At the r2SCAN+rVV10 level, amorphous In43Sn32Al25 oxide (remark: a learned potential made the glass) shows a constant-volume specific heat (harmonic approximation, 500 K) of 0.487 J/(g K) and a constant-volume specific heat (harmonic approximation, 600 K) of 0.504 J/(g K).
At the r2SCAN+rVV10 level, amorphous lanthanum titanium oxide (Ti/(La+Ti) = 0.5) (remark: a learned potential made the glass) shows a constant-volume specific heat (harmonic approximation, 500 K) of 0.510 J/(g K) and a constant-volume specific heat (harmonic approximation, 600 K) of 0.525 J/(g K).
At the r2SCAN+rVV10 level, amorphous SiBON (24.6 at.% Si, 16.4 at.% B, 29.5 at.% O and 29.5 at.% N) (remark: a learned potential made the glass) shows a constant-volume specific heat (harmonic approximation, 100 K) of 0.220 J/(g K), a constant-volume specific heat (harmonic approximation, 150 K) of 0.375 J/(g K), a constant-volume specific heat (harmonic approximation, 200 K) of 0.519 J/(g K), a constant-volume specific heat (harmonic approximation, 250 K) of 0.646 J/(g K), a constant-volume specific heat (harmonic approximation, 300 K) of 0.756 J/(g K) and a constant-volume specific heat (harmonic approximation, 400 K) of 0.931 J/(g K).
According to r2SCAN+rVV10, amorphous Si-H-O (19 at.% H and 10 at.% O, balance Si, mass density 2.207 g cm⁻³) (remark: a learned potential made the glass) has a constant-volume specific heat (harmonic approximation, 100 K) of 0.306 J/(g K), a constant-volume specific heat (harmonic approximation, 150 K) of 0.478 J/(g K), a constant-volume specific heat (harmonic approximation, 200 K) of 0.615 J/(g K), a constant-volume specific heat (harmonic approximation, 250 K) of 0.717 J/(g K), a constant-volume specific heat (harmonic approximation, 300 K) of 0.793 J/(g K) and a constant-volume specific heat (harmonic approximation, 400 K) of 0.892 J/(g K).
At the r2SCAN+rVV10 level, amorphous Si:H (5 at.% H, mass density 2.404 g cm⁻³) (remark: a learned potential made the glass) shows a constant-volume specific heat (harmonic approximation, 500 K) of 0.842 J/(g K) and a constant-volume specific heat (harmonic approximation, 600 K) of 0.865 J/(g K).
At the r2SCAN+rVV10 level, amorphous indium silicon tin oxide (Si/(In+Si+Sn) = 0.26, Sn/(In+Si+Sn) = 0.23) (remark: a learned potential made the glass) shows a constant-volume specific heat (harmonic approximation, 100 K) of 0.175 J/(g K), a constant-volume specific heat (harmonic approximation, 150 K) of 0.257 J/(g K), a constant-volume specific heat (harmonic approximation, 200 K) of 0.322 J/(g K), a constant-volume specific heat (harmonic approximation, 250 K) of 0.372 J/(g K), a constant-volume specific heat (harmonic approximation, 300 K) of 0.410 J/(g K) and a constant-volume specific heat (harmonic approximation, 400 K) of 0.461 J/(g K).
According to r2SCAN+rVV10, amorphous tantalum silicon oxide (Ta0.84Si0.16O2.42) (remark: a learned potential made the glass) has a constant-volume specific heat (harmonic approximation, 500 K) of 0.378 J/(g K) and a constant-volume specific heat (harmonic approximation, 600 K) of 0.393 J/(g K).
At the r2SCAN+rVV10 level, amorphous silicon germanium aluminum oxide (Ge/(Si+Ge+Al) = 0.27, Al/(Si+Ge+Al) = 0.19) (remark: a learned potential made the glass; the cells have voids) shows a constant-volume specific heat (harmonic approximation, 100 K) of 0.250 J/(g K), a constant-volume specific heat (harmonic approximation, 150 K) of 0.381 J/(g K), a constant-volume specific heat (harmonic approximation, 200 K) of 0.488 J/(g K), a constant-volume specific heat (harmonic approximation, 250 K) of 0.576 J/(g K), a constant-volume specific heat (harmonic approximation, 300 K) of 0.649 J/(g K) and a constant-volume specific heat (harmonic approximation, 400 K) of 0.758 J/(g K).
According to r2SCAN+rVV10, amorphous Te-Se-Sb-Ge (24 at.% Se, 15 at.% Sb and 13 at.% Ge, balance Te) (remark: a learned potential made the glass) has a constant-volume specific heat (harmonic approximation, 100 K) of 0.182 J/(g K), a constant-volume specific heat (harmonic approximation, 150 K) of 0.205 J/(g K), a constant-volume specific heat (harmonic approximation, 200 K) of 0.215 J/(g K), a constant-volume specific heat (harmonic approximation, 250 K) of 0.221 J/(g K), a constant-volume specific heat (harmonic approximation, 300 K) of 0.224 J/(g K) and a constant-volume specific heat (harmonic approximation, 400 K) of 0.227 J/(g K).
At the r2SCAN+rVV10 level, amorphous Si53Mg39La8 oxynitride with 15% N (remark: a learned potential made the glass) shows a constant-volume specific heat (harmonic approximation, 100 K) of 0.237 J/(g K), a constant-volume specific heat (harmonic approximation, 150 K) of 0.384 J/(g K), a constant-volume specific heat (harmonic approximation, 200 K) of 0.506 J/(g K), a constant-volume specific heat (harmonic approximation, 250 K) of 0.604 J/(g K), a constant-volume specific heat (harmonic approximation, 300 K) of 0.683 J/(g K) and a constant-volume specific heat (harmonic approximation, 400 K) of 0.797 J/(g K).
At the r2SCAN+rVV10 level, amorphous Si0.507B0.493:H (25 at.% H, mass density 2.259 g cm⁻³) (remark: a learned potential made the glass) shows a constant-volume specific heat (harmonic approximation, 100 K) of 0.275 J/(g K), a constant-volume specific heat (harmonic approximation, 150 K) of 0.453 J/(g K), a constant-volume specific heat (harmonic approximation, 200 K) of 0.621 J/(g K), a constant-volume specific heat (harmonic approximation, 250 K) of 0.772 J/(g K), a constant-volume specific heat (harmonic approximation, 300 K) of 0.900 J/(g K) and a constant-volume specific heat (harmonic approximation, 400 K) of 1.09 J/(g K).
According to r2SCAN+rVV10, amorphous Bi61Al32Ge7 oxide (remark: a learned potential made the glass) has a constant-volume specific heat (harmonic approximation, 500 K) of 0.343 J/(g K) and a constant-volume specific heat (harmonic approximation, 600 K) of 0.354 J/(g K).
At the r2SCAN+rVV10 level, amorphous SiMgON (26.4 at.% Si, 17.6 at.% Mg, 27.5 at.% O and 28.6 at.% N) (remark: a learned potential made the glass) shows a constant-volume specific heat (harmonic approximation, 100 K) of 0.230 J/(g K), a constant-volume specific heat (harmonic approximation, 150 K) of 0.401 J/(g K), a constant-volume specific heat (harmonic approximation, 200 K) of 0.548 J/(g K), a constant-volume specific heat (harmonic approximation, 250 K) of 0.671 J/(g K), a constant-volume specific heat (harmonic approximation, 300 K) of 0.770 J/(g K) and a constant-volume specific heat (harmonic approximation, 400 K) of 0.913 J/(g K).
According to r2SCAN+rVV10, amorphous Hf59La41 oxynitride with 29% N (remark: a learned potential made the glass) has a constant-volume specific heat (harmonic approximation, 100 K) of 0.131 J/(g K), a constant-volume specific heat (harmonic approximation, 150 K) of 0.185 J/(g K), a constant-volume specific heat (harmonic approximation, 200 K) of 0.225 J/(g K), a constant-volume specific heat (harmonic approximation, 250 K) of 0.253 J/(g K), a constant-volume specific heat (harmonic approximation, 300 K) of 0.274 J/(g K) and a constant-volume specific heat (harmonic approximation, 400 K) of 0.299 J/(g K).
At the r2SCAN+rVV10 level, amorphous ZTO (Sn:Zn = 54:46) (remark: a learned potential made the glass) shows a constant-volume specific heat (harmonic approximation, 100 K) of 0.183 J/(g K), a constant-volume specific heat (harmonic approximation, 150 K) of 0.267 J/(g K), a constant-volume specific heat (harmonic approximation, 200 K) of 0.331 J/(g K), a constant-volume specific heat (harmonic approximation, 250 K) of 0.379 J/(g K), a constant-volume specific heat (harmonic approximation, 300 K) of 0.413 J/(g K) and a constant-volume specific heat (harmonic approximation, 400 K) of 0.457 J/(g K).
According to r2SCAN+rVV10, amorphous aluminum silicon hafnium titanium oxide (Si/(Al+Si+Hf+Ti) = 0.21, Hf/(Al+Si+Hf+Ti) = 0.19, Ti/(Al+Si+Hf+Ti) = 0.13) (remark: a learned potential made the glass) has a constant-volume specific heat (harmonic approximation, 500 K) of 0.664 J/(g K) and a constant-volume specific heat (harmonic approximation, 600 K) of 0.698 J/(g K).
At the r2SCAN+rVV10 level, amorphous Ge-Se-Te-Sb (30 at.% Se, 23 at.% Te and 13 at.% Sb, balance Ge) (remark: a learned potential made the glass) shows a constant-volume specific heat (harmonic approximation, 100 K) of 0.201 J/(g K), a constant-volume specific heat (harmonic approximation, 150 K) of 0.231 J/(g K), a constant-volume specific heat (harmonic approximation, 200 K) of 0.245 J/(g K), a constant-volume specific heat (harmonic approximation, 250 K) of 0.252 J/(g K), a constant-volume specific heat (harmonic approximation, 300 K) of 0.257 J/(g K) and a constant-volume specific heat (harmonic approximation, 400 K) of 0.261 J/(g K).
At the r2SCAN+rVV10 level, amorphous aluminum phosphorus sodium oxide (P/(Al+P+Na) = 0.25, Na/(Al+P+Na) = 0.13) (remark: a learned potential made the glass) shows a constant-volume specific heat (harmonic approximation, 100 K) of 0.279 J/(g K), a constant-volume specific heat (harmonic approximation, 150 K) of 0.441 J/(g K), a constant-volume specific heat (harmonic approximation, 200 K) of 0.577 J/(g K), a constant-volume specific heat (harmonic approximation, 250 K) of 0.688 J/(g K), a constant-volume specific heat (harmonic approximation, 300 K) of 0.779 J/(g K) and a constant-volume specific heat (harmonic approximation, 400 K) of 0.911 J/(g K).
According to r2SCAN+rVV10, amorphous Te-As-Ge (32 at.% As and 24 at.% Ge, balance Te) (remark: a learned potential made the glass) has a constant-volume specific heat (harmonic approximation, 100 K) of 0.190 J/(g K), a constant-volume specific heat (harmonic approximation, 150 K) of 0.221 J/(g K), a constant-volume specific heat (harmonic approximation, 200 K) of 0.235 J/(g K), a constant-volume specific heat (harmonic approximation, 250 K) of 0.242 J/(g K), a constant-volume specific heat (harmonic approximation, 300 K) of 0.246 J/(g K) and a constant-volume specific heat (harmonic approximation, 400 K) of 0.250 J/(g K).
According to r2SCAN+rVV10, amorphous zinc indium tin magnesium oxide (In/(Zn+In+Sn+Mg) = 0.24, Sn/(Zn+In+Sn+Mg) = 0.22, Mg/(Zn+In+Sn+Mg) = 0.18) (remark: a learned potential made the glass) has a constant-volume specific heat (harmonic approximation, 100 K) of 0.193 J/(g K), a constant-volume specific heat (harmonic approximation, 150 K) of 0.284 J/(g K), a constant-volume specific heat (harmonic approximation, 200 K) of 0.355 J/(g K), a constant-volume specific heat (harmonic approximation, 250 K) of 0.406 J/(g K), a constant-volume specific heat (harmonic approximation, 300 K) of 0.443 J/(g K) and a constant-volume specific heat (harmonic approximation, 400 K) of 0.488 J/(g K).
At the r2SCAN+rVV10 level, amorphous Ga52Ge28Si20 oxide (remark: a learned potential made the glass) shows a constant-volume specific heat (harmonic approximation, 500 K) of 0.646 J/(g K) and a constant-volume specific heat (harmonic approximation, 600 K) of 0.675 J/(g K).
According to r2SCAN+rVV10, amorphous Ti-Hf-O (cation ratio Ti:Hf = 77:23) (remark: a learned potential made the glass) has a constant-volume specific heat (harmonic approximation, 100 K) of 0.181 J/(g K), a constant-volume specific heat (harmonic approximation, 150 K) of 0.291 J/(g K), a constant-volume specific heat (harmonic approximation, 200 K) of 0.380 J/(g K), a constant-volume specific heat (harmonic approximation, 250 K) of 0.448 J/(g K), a constant-volume specific heat (harmonic approximation, 300 K) of 0.497 J/(g K) and a constant-volume specific heat (harmonic approximation, 400 K) of 0.561 J/(g K).
At the r2SCAN+rVV10 level, amorphous boron silicon oxide (Si/(B+Si) = 0.48) (remark: a learned potential made the glass) shows a constant-volume specific heat (harmonic approximation, 500 K) of 1.08 J/(g K) and a constant-volume specific heat (harmonic approximation, 600 K) of 1.16 J/(g K).
According to r²SCAN, amorphous Mo-W (49 at.% W, balance Mo) (remark: a learned potential made the glass; some cells are partly ordered) has a constant-volume specific heat (harmonic approximation, 100 K) of 0.121 J/(g K), a constant-volume specific heat (harmonic approximation, 150 K) of 0.148 J/(g K), a constant-volume specific heat (harmonic approximation, 200 K) of 0.161 J/(g K), a constant-volume specific heat (harmonic approximation, 250 K) of 0.167 J/(g K), a constant-volume specific heat (harmonic approximation, 300 K) of 0.171 J/(g K) and a constant-volume specific heat (harmonic approximation, 400 K) of 0.174 J/(g K).
According to r2SCAN+rVV10, amorphous Te-Ge-Se (31 at.% Ge and 21 at.% Se, balance Te) (remark: a learned potential made the glass) has a constant-volume specific heat (harmonic approximation, 500 K) of 0.245 J/(g K) and a constant-volume specific heat (harmonic approximation, 600 K) of 0.246 J/(g K).
According to r2SCAN+rVV10, amorphous Te-Si-As (27 at.% Si and 20 at.% As, balance Te) (remark: a learned potential made the glass) has a constant-volume specific heat (harmonic approximation, 500 K) of 0.269 J/(g K) and a constant-volume specific heat (harmonic approximation, 600 K) of 0.271 J/(g K).
At the r2SCAN+rVV10 level, amorphous Te-Se-Ge (40 at.% Se and 14 at.% Ge, balance Te) (remark: a learned potential made the glass) shows a constant-volume specific heat (harmonic approximation, 100 K) of 0.190 J/(g K), a constant-volume specific heat (harmonic approximation, 150 K) of 0.216 J/(g K), a constant-volume specific heat (harmonic approximation, 200 K) of 0.229 J/(g K), a constant-volume specific heat (harmonic approximation, 250 K) of 0.235 J/(g K), a constant-volume specific heat (harmonic approximation, 300 K) of 0.239 J/(g K) and a constant-volume specific heat (harmonic approximation, 400 K) of 0.243 J/(g K).
At the r2SCAN+rVV10 level, amorphous titanium lead niobium oxide (Pb/(Ti+Pb+Nb) = 0.19, Nb/(Ti+Pb+Nb) = 0.16) (remark: a learned potential made the glass) shows a constant-volume specific heat (harmonic approximation, 500 K) of 0.556 J/(g K) and a constant-volume specific heat (harmonic approximation, 600 K) of 0.575 J/(g K).
According to r2SCAN+rVV10, amorphous aluminum magnesium silicon oxide (Al0.8Mg0.15Si0.05O1.45) (remark: a learned potential made the glass) has a constant-volume specific heat (harmonic approximation, 500 K) of 1.02 J/(g K) and a constant-volume specific heat (harmonic approximation, 600 K) of 1.08 J/(g K).
According to r2SCAN+rVV10, amorphous AlSiON (32.6 at.% Al, 10.9 at.% Si, 28.3 at.% O and 28.3 at.% N) (remark: a learned potential made the glass) has a constant-volume specific heat (harmonic approximation, 500 K) of 0.996 J/(g K) and a constant-volume specific heat (harmonic approximation, 600 K) of 1.06 J/(g K).
According to r2SCAN+rVV10, amorphous SiB0.124 (mass density 2.267 g cm⁻³) (remark: a learned potential made the glass) has a constant-volume specific heat (harmonic approximation, 500 K) of 0.870 J/(g K) and a constant-volume specific heat (harmonic approximation, 600 K) of 0.893 J/(g K).
At the r2SCAN+rVV10 level, amorphous Te-Ge-Sb (38 at.% Ge and 22 at.% Sb, balance Te) (remark: a learned potential made the glass) shows a constant-volume specific heat (harmonic approximation, 500 K) of 0.234 J/(g K) and a constant-volume specific heat (harmonic approximation, 600 K) of 0.235 J/(g K).